Simulation summary

cubic NaTaO3 (Pm-3m); r2SCAN+rVV10; mh* along the heaviest direction: 1.932 m₀; energy separation to the next band at the valence band maximum: 0.00 eV; n-type Nv*K*: 9.9